{"compound": "trigonal Zr4Fe7Co", "space_group": "#164", "method": "DFT-r2SCAN", "unit cell volume [Å³]": 179.0, "number of atoms in the cell": 12}
{"compound": "orthorhombic Ba3Ga2Ge2", "space_group": "#71", "method": "DFT-r2SCAN", "unit cell volume [Å³]": 436.6, "number of atoms in the cell": 14}